Computed values

We ran DFT (PBEsol) on PdNi$_{2}$O$_{4}$ (Cmmm, No. 65) (remark: not the ground state) and found that its average DOS within approximately ±0.4 eV of the Fermi level is 0.464 states/eV per atom, its spin polarization around the Fermi energy is -23.07 %, its G$_{Hill}$ is 42.18 GPa, its VRH Young's modulus is 112.1 GPa, its max. Γ phonon freq. (computed cell) is 591.8 1/cm and its highest spin moment of any atom is 1.320 μB.
We ran r2SCAN+rVV10 on NbAuK$_{2}$Se$_{4}$ (Fddd, No. 70) and found that its V$_{zz}$(K) is 0.46 ×10²¹ V/m², its EFG asymmetry (K) is 0.35, its absolute value of the nuclear quadrupole coupling constant of potassium is 0.671 MHz, its highest nuclear quadrupole resonance frequency of potassium is 0.342 MHz, its V$_{zz}$(Nb) is 2.47 ×10²¹ V/m² and its EFG asymmetry (Nb) is 0.20.
We ran r2SCAN+rVV10 on the 2D heterostructure HgI$_{2}$/HfS$_{2}$ and found that its interlayer binding energy is 9.94 meV/Å^2, its interlayer separation is 3.54 angstrom and its interface dipole is -0.0442 eV.
When La$_{2}$Ce$_{2}$O$_{7}$ (lanthanum cerate) (Fd$\bar{3}$m, No. 227) is calculated with r2SCAN meta-GGA, the E$_{f}$ is -3.7 eV/atom.
We ran MACE-MPA-0 (machine-learned potential) on HgZn$_{2}$STe$_{2}$ (Imm2, No. 44) and found that its lowest zone-center optical phonon frequency (negative if imaginary) is 28.24 1/cm.
We ran r2SCAN with spin–orbit coupling on mobile holes (h⁺) in monoclinic indium monoselenide (C2/m, No. 12) and found that its Seebeck coefficient (1e+18 cm⁻³ doping, 300 K) is 442 μV K⁻¹, its Seebeck coefficient (1e+19 cm⁻³ doping, 300 K) is 250 μV K⁻¹, its Seebeck coefficient (1e+20 cm⁻³ doping, 300 K) is 96 μV K⁻¹ and its Seebeck coefficient (1e+21 cm⁻³ doping, 300 K) is 41 μV K⁻¹.
When AgLi$_{4}$Y (F$\bar{4}$3m, No. 216) is calculated with HISS, the lowest zone-center optical phonon frequency (negative if imaginary) is 72.05 1/cm.
We ran r2SCAN+rVV10 on C$_{19}$H$_{16}$N$_{2}$O$_{2}$S (P$\bar{1}$, No. 2) and found that its average volume per atom is 9 Å³ per atom.
When V$_{3}$Se$_{2}$ (I4/mmm, No. 139) is calculated with SCAN+rVV10, the calculated energy band gap is 0.0 eV.
We ran DFT (PBEsol) on Cs2GeF2Cl4 (I4/mmm) (at 4 GPa) and found that its lowest zone-center optical phonon frequency (negative if imaginary) is 16.18 1/cm, its relative permittivity ε$_{r}$ (electronic contribution, averaged over directions) is 3.075, its isotropically averaged refractive index n(λ → ∞) is 1.754 and its optical birefringence (extraordinary minus ordinary) is -0.086.
We ran BEEF-vdW on the (10$\bar{1}$0) surface of Zr$_{2}$YN$_{3}$ (P$\bar{3}$m1, No. 164) (14.2 Å slab) (remark: doubtful: it includes the strain energy of another functional's geometry) and found that its γ$_{surf}$ is 2.6 J/m².
We ran vdW-DF2 on samarium orthoaluminate perovskite and found that its polycrystalline shear modulus G is 104 GPa, its Young's modulus (isotropic average) is 260 GPa, its isotropic Poisson's ratio is 0.243, its elastic stiffness c11 is 257 GPa, its elastic stiffness c12 is 103 GPa and its elastic stiffness c13 is 91.2 GPa. Experiment gives it a shear modulus of 123 GPa (perovskite, isotropic aggregate).
When Pnma Co2Si(001) on P213 RuSi(100) is calculated with r2SCAN+rVV10, the shortest interfacial contact distance is 2.12 angstrom and the interface dipole is -0.01 eV.
We ran SCAN0 on MgPb3TeS2Se (P1) (at 1.5 GPa) and found that its calculated energy band gap is 1.7 eV.
When Ga$_{5}$Zn$_{3}$Y$_{2}$ (Ibam, No. 72) is calculated with r2SCAN meta-GGA, the V$_{zz}$(Y) is 3.63 ×10²¹ V/m² and the EFG asymmetry (Y) is 0.03.
We ran HSE06 hybrid DFT on RhEuNaH$_{6}$ (F$\bar{4}$3m, No. 216) and found that its calculated energy band gap is 1.5 eV.